Task: estimate the DFT-r2SCAN result for FeNbN₂ in P6₃/mmc.
Answer: unit-cell volume (8 atoms) 80.24 Å³

Task: estimate the r2SCAN+D3(BJ) result for CSe₂ in P4₂/mnm.
Answer: unit cell volume 184.0 Å³, number of formula units Z 2 and volume per atom 30.67 Å³

Q: What does DFT-r2SCAN give for NaBeSiF₇ in R3?
A: The volume of the unit cell (hexagonal axes, Z = 3) is 584.4 Å³.

Task: estimate the PET-OMAD-S (machine-learned potential) result for hexagonal Na3Sb in P63/mmc.
Answer: unit cell volume (Z = 2) 231.2 Å³

Task: estimate the DFT-PBEsol result for AgAu₃Hg₄Te₄I₄ in Pm.
Answer: conventional cell volume 519.9 Å³ and number of atoms in the cell 16

Task: estimate the DFT-PBE result for KSrCO₃F in P-6m2.
Answer: unit cell volume (7 atoms) 116.7 Å³

Q: What does DFT-r2SCAN give for CsAgC2 in P42/mmc?
A: The unit cell volume is 242.0 Å³ and the number of formula units Z is 2.

Task: estimate the r2SCAN+rVV10 result for MgZn₃SeTe₃ in Pmm2.
Answer: volume of the unit cell 221.9 Å³ and number of formula units Z 1

Q: What does PET-OMat-S (machine-learned potential) give for MnCo₂ in P-3m1?
A: The cell volume V (Z = 1) is 30.68 Å³.

Task: estimate the BLYP+U result for Li2TaSbO6 in P4/m.
Answer: unit cell volume (10 atoms) 118.4 Å³ and volume per atom 11.84 Å³

Q: What does r2SCAN+rVV10 give for Rb3CuHg2Cl8 in P-3m1?
A: The cell volume V is 407.1 Å³ and the number of atoms in the cell is 14.

Task: estimate the PBE+D2 result for B2 ScAg.
Answer: unit cell volume 40.59 Å³ and number of formula units Z 1

Task: estimate the PET-OMat-S+D3(BJ) (machine-learned potential) result for Al4P2AsSb in Amm2.
Answer: unit cell volume 366.3 Å³ and number of formula units Z 2

Q: What does DFT-PBEsol give for ordered Sn₀.₂₅Si₀.₂₅Ge₀.₅ in R3m?
A: The unit-cell volume (hexagonal axes, 12 atoms) is 297.1 Å³.

Q: What does r2SCAN+rVV10 give for WMo₃Se₂S₆ in P-6m2?
A: The cell volume V is 224.3 Å³ and the number of formula units Z is 1.

Q: What does MACE-MPA-0 (machine-learned potential) give for TaIrO₄ in P2₁/c?
A: The volume of the unit cell is 127.3 Å³, the number of formula units Z is 2 and the volume per atom is 10.61 Å³.

Task: estimate the RPBE result for TaMoN2 in Pmm2.
Answer: unit cell volume (4 atoms) 42.86 Å³

Q: What does PET-OMat-S (machine-learned potential) give for CeScNi₂Bi₂ in P-4m2?
A: The unit cell volume is 133.9 Å³ and the number of formula units Z is 1.

Q: What does DFT-PBE give for Na₂FBr in Pmmn?
A: The unit cell volume is 162.1 Å³, the number of formula units Z is 2 and the volume per atom is 20.27 Å³.

Q: What does DFT-r2SCAN give for Ba₅Cr₅O₁₄ in P-3m1?
A: The unit cell volume (24 atoms) is 340.3 Å³.

Task: estimate the AM05 result for HgIn₂Te₄ in P-42m.
Answer: volume of the unit cell (7 atoms) 249.0 Å³

Task: estimate the DFT-r2SCAN result for CaCu2SiSe2Te2 in C2.
Answer: unit cell volume 406.9 Å³, number of atoms in the cell 16 and volume per atom 25.43 Å³

Q: What does PET-OMat-S (machine-learned potential) give for InGa2As3 in C2221?
A: The unit-cell volume is 616.0 Å³, the number of atoms in the cell is 24 and the volume per atom is 25.67 Å³.

Task: estimate the PET-MAD-S 1.6 (machine-learned potential) result for Cs₂TeI₄ in I4/mmm.
Answer: cell volume V (Z = 2) 744.8 Å³

Q: What does DFT-r2SCAN give for HfWO₅ in I4mm?
A: The volume of the unit cell (14 atoms) is 268.4 Å³.

Task: estimate the r2SCAN+rVV10 result for TlIn₃Br₈ in C2/m.
Answer: unit cell volume 882.2 Å³ and number of atoms in the cell 24

Q: What does DFT-PBE give for SiSe₂ in P4₁2₁2?
A: The unit cell volume is 328.7 Å³ and the number of atoms in the cell is 12.

Q: What does PET-OMat-S (machine-learned potential) give for Ba4Hg in I4/m?
A: The unit cell volume (Z = 2) is 525.7 Å³.

Q: What does DFT-PBEsol give for Cu₂SnF₆ in P-31m?
A: The unit cell volume is 120.3 Å³ and the number of atoms in the cell is 9.

Q: What does SevenNet-0 (machine-learned potential) give for BaCaSn₂O₆ in P4/mmm?
A: The cell volume V (10 atoms) is 140.5 Å³.

Q: What does DFT-PBE give for Ti₈C₂SeS in C222?
A: The volume of the unit cell is 386.3 Å³, the number of atoms in the cell is 24 and the volume per atom is 16.10 Å³.

Task: estimate the r2SCAN+U result for Fe3Sb4O6F6 in R3m.
Answer: conventional cell volume (hexagonal axes, Z = 3) 855.6 Å³